Simulation summary

| compound | symmetry | case | method | remark | average in-plane stress (tensile positive) [GPa] |
|---|---|---|---|---|---|
| wurtzite zinc telluride | - | -3.6% (0001) biaxial strain, out-of-plane dimension fixed | AM05 | doubtful | -4.821 |
| rhombohedral potassium niobate | - | -1.5% (0001) biaxial strain | RPBE | - | -3.358 |
| tetragonal lead titanate | - | +1.6% (001) biaxial strain | GGA-PBEsol | doubtful | 2.463 |
| GaAlP2 | P-4m2 | -2% biaxial strain in the (001) plane | GGA-PBEsol | doubtful | -2.984 |
| sphalerite (zinc sulfide) | - | +2.4% (001) biaxial strain | GGA-PBEsol | doubtful | 1.847 |
| wurtzite GaN | P63mc | -0.75% biaxial strain in the (0001) plane | GGA-PBEsol | doubtful | -3.163 |